| Crystal | Space group | Case | Theory | Result |
|---|---|---|---|---|
| SrCs2S2O8 | R-3m | - | MACE-MPA-0 (machine-learned potential) | lowest q = 0 optical phonon frequency ν_opt (minus sign if imaginary) -79.39 cm-1 |
| AuSrO2 | C2/m | T/K = 600 | DFT (r2SCAN) | κL 3.0 W/(m K); isotopically pure lattice thermal conductivity 3.0 W/(m K); lattice thermal conductivity κL for 100 nm grains 2.4 W/(m K); lattice thermal diffusivity (D_lat) 1.2 mm²/s; CV 2.50 MJ/(m³ K); specific-heat-weighted anharmonic phonon linewidth in percent of frequency 5.2 |
| UCs2S4 | I4/mmm | - | r2SCAN+rVV10 | E_f -1.5 eV/atom |
| SnGa2Au2Ba | P-3m1 | - | DFT (r2SCAN) | Ba 5d partial density of states at the Fermi level per eV per Ba atom 0.51; Au 5d partial density of states at the Fermi level per eV per Au atom 0.094; Ga 4s partial density of states at the Fermi level per eV per Ga atom 0.047; Ga 4p partial density of states at the Fermi level per eV per Ga atom 0.42; Sn 5s partial density of states at the Fermi level per eV per Sn atom 0.093; Sn 5p partial density of states at the Fermi level per eV per Sn atom 0.40 |